DFT results

Formula	Space group	Functional	Range-separation parameter [Å⁻¹]
rhombohedral BiAl(BO3)2	R-3, rhombohedral	a fit to the RPA's screening (on r²SCAN's bands)	1.42